Simulation summary

Formula  Space group  System  Method  Remark  Thermoelectric power at 600 K and a carrier density of 1e+18 cm⁻³ [μV K⁻¹]  Thermoelectric power at 600 K and a carrier density of 1e+19 cm⁻³ [μV K⁻¹]  Thermoelectric power at 600 K and a carrier density of 1e+20 cm⁻³ [μV K⁻¹]  Thermoelectric power at 600 K and a carrier density of 1e+21 cm⁻³ [μV K⁻¹]
YSbSe3  P2_1/m, #11  holes  HSE06+SOC  -  556  359  173  55
RbBiS2  R-3m, #166  holes  r²SCAN+SOC  The undoped crystal's own electrons and holes change the coefficient by 10 μV/K or more up to 10¹⁸ per cm³ at 900 K, and the second set's often at heavier doping and lower temperature too. Those values hang on the gap, and on giving electrons and holes the same relaxation time. r2SCAN usually makes a gap too narrow. HSE06 gives these bands a gap of 1.49 eV  826  628  430  230